Sc$_{2}$AuSn (space group P2$_{1}$/m) by r2SCAN => states at Fermi level with spin-orbit coupling 0.72 per eV per atom
La$_{3}$Sn$_{4}$ (space group Cmcm) by r2SCAN => colour CIELAB (L*) 77, colour CIELAB (a*) 0.00, colour CIELAB (b*) 3, colour CIELAB (C*) 3